compound	symmetry	theory	remark	total magnetic moment [μB/formula unit]
TiMnCo2Sb2	I-42d	GGA-PBE	-	3.0
Pt4Cu3Ga	Pmmm	r²SCAN	-	0.00
Ge3TeSe2	P-3m1	rev-vdW-DF2	-	0.00
KBaP	P-62m	r²SCAN	-	0.00
MnPt5Ge	P4/mmm	r²SCAN	-	4.38
Pb5TiV4O15	Cmm2	PBE+U	-	0.00
ScAu4	I4/m	r²SCAN	-	0.00
MoRu8	I4/mmm	r²SCAN	-	0.00
Pb4Fe3InO4(BO3)4	P-1	r2SCAN+U+rVV10	-	5.00
RuIr2O6	P4_2/mnm	r²SCAN	-	0.26
Sc4ZrN4	I4/m	GGA-PBEsol	-	0.00
NiMnSe2	Pna21	r²SCAN	-	3.0
K4InBr5	I4/m	HSEsol	-	0.00
Sr2GaO4	I4/mmm	r²SCAN	-	1.00
TiCuAl	Amm2	r²SCAN	-	1.30
α-AgVO3	C2/c	r2SCAN+U	-	0.00
SrFe(PO4)2	P-1	r2SCAN+U	-	0.00
Mn2P5O15	P2/c	r2SCAN+U	-	9.00
Pa2CS3	Pccm	r2SCAN+rVV10	-	0.00
A15 Ti3Ir	-	r²SCAN	the magnetic order is undecided	0.4
2-MnP4	P-1	r2SCAN+D4	-	0.00
Cs4PrDy2BiSeS7	R3m	r²SCAN	4f moments left out	0.00
Ti3W5Ru2	P4/mmm	r²SCAN	-	0.00
SrCu2(BO3)2	I-42m	r²SCAN	-	0.00